Simulation summary

Q: What does r2SCAN+DMFT at 600 K give for rhombohedral Cu3GeO4 (space group R3m) (double counting: following, bands: r2scan, kelvin: 600) (remark: with mostly assumed scattering)?
A: The paramagnetic DMFT electronic thermal conductivity at 600 K is 1.6 W m⁻¹ K⁻¹.